Simulation summary

r2SCAN meta-GGA gives cubic barium ytterbium rhenium oxide Ba2YbReO6 in Fm-3m a density of 8.34 g/cm³, an energy above competing phases of -55 meV/atom, a cohesive energy of 5.92 eV/atom and a states at Fermi level of 0.49 per eV per atom.